Computed values

Ba2CoNiGa4 [P-1, #2] by PBEsol+DMFT → electronic heat capacity coefficient 17.736 mJ/(mol K²)
Ni3Co3Ga2 [Pmmm, #47], +2.4% biaxial strain in the (001) plane by PBEsol+DMFT → electronic heat capacity coefficient 108.16 mJ/(mol K²)
NbO [Pm-3m] by PBEsol+DMFT → electronic heat capacity coefficient 2.642 mJ/(mol K²) [expt.: Sommerfeld coefficient = 2.48 mJ/(mol K²) (ordered defect NaCl)]
CaRuCuSi2 [I-4m2, #119] by PBEsol+DMFT → electronic heat capacity coefficient 6.620 mJ/(mol K²)
Ta3ZrVN5 [P3m1], on the lattice of Ta3NbVN5 by PBEsol+DMFT → electronic heat capacity coefficient 5.79 mJ/(mol K²)
RuIr4Si5 [Cmmm, #65] by PBEsol+DMFT → electronic heat capacity coefficient 7.73 mJ/(mol K²)
Mn3Co4Pt3 [P3m1, #156] by PBEsol+DMFT → electronic heat capacity coefficient 132.6 mJ/(mol K²)
TaNbTe4 [P3m1], 2 + 2 superlattice by PBEsol+DMFT → electronic heat capacity coefficient 17.562 mJ/(mol K²)
Ru3Pt [Imm2, #44], on the lattice of Ru3Ni by PBEsol+DMFT → electronic heat capacity coefficient 10.464 mJ/(mol K²)
Ta5Rh [P4/mmm, #123] by PBEsol+DMFT → electronic heat capacity coefficient 11.448 mJ/(mol K²)
CuMoSe3Te [Pm, #6] by PBEsol+DMFT → electronic heat capacity coefficient 9.444 mJ/(mol K²)
WFe2Ni [P4/mmm, #123], at 2.5 GPa by PBEsol+DMFT → electronic heat capacity coefficient 21.092 mJ/(mol K²)
YNiPtB2C [Cmme], 1 + 1 superlattice by PBEsol+DMFT → electronic heat capacity coefficient 6.120 mJ/(mol K²)
Y3CuSe6 [P-1, #2], +1% uniaxial strain along [001] by PBEsol+DMFT → electronic heat capacity coefficient 2.91 mJ/(mol K²)
SrRu2O6 [P-31m, #162] by PBEsol+DMFT → electronic heat capacity coefficient 9.585 mJ/(mol K²)
Ti2PtGe2 [P4/mbm, #127] by PBEsol+DMFT → electronic heat capacity coefficient 11.645 mJ/(mol K²)
Co2Ni2GeTi [P4mm, #99] by PBEsol+DMFT → electronic heat capacity coefficient 14.862 mJ/(mol K²)
PdV2Te6 [C2/m, #12] by PBEsol+DMFT → electronic heat capacity coefficient 52.704 mJ/(mol K²)
CoNi [P4/nmm, #129], 2 + 2 superlattice by PBEsol+DMFT → electronic heat capacity coefficient 35.70 mJ/(mol K²)
Pd2AgGa [P4/mmm] by PBEsol+DMFT → electronic heat capacity coefficient 2.760 mJ/(mol K²)
Sr3V2Se7 [I4/mmm] by PBEsol+DMFT → electronic heat capacity coefficient 65.69 mJ/(mol K²)
MoGeO2 [C2/m], -2% biaxial strain in the (010) plane by PBEsol+DMFT → electronic heat capacity coefficient 2.996 mJ/(mol K²)
L12 Pd3Sn [Pm-3m] by PBEsol+DMFT → electronic heat capacity coefficient 1.532 mJ/(mol K²)
HfMoNb [P3m1] by PBEsol+DMFT → electronic heat capacity coefficient 8.193 mJ/(mol K²)
NiTeS2 [R-3m], (11-20) surface, 5.1 Å film by PBEsol+DMFT → electronic heat capacity coefficient 9.304 mJ/(mol K²)
Pd8SnGe [C2/m, #12] by PBEsol+DMFT → electronic heat capacity coefficient 8.24 mJ/(mol K²)
Zr2Rh [I4/mmm, #139] by PBEsol+DMFT → electronic heat capacity coefficient 5.565 mJ/(mol K²)
Ir2Ni [P-3m1], +2% uniaxial strain along [11-20], other dimensions held by PBEsol+DMFT → electronic heat capacity coefficient 11.010 mJ/(mol K²)
Sc2Ru4GaSn [P4/mmm, #123] by PBEsol+DMFT → electronic heat capacity coefficient 24.672 mJ/(mol K²)
CoTiNi2N [P4/mmm, #123], on the lattice of CoPtNi2N by PBEsol+DMFT → electronic heat capacity coefficient 18.595 mJ/(mol K²)
MoMnFeAl [F-43m, #216] by PBEsol+DMFT → electronic heat capacity coefficient 3.012 mJ/(mol K²)
Ti2Se3 [R-3c] by PBEsol+DMFT → electronic heat capacity coefficient 16.515 mJ/(mol K²)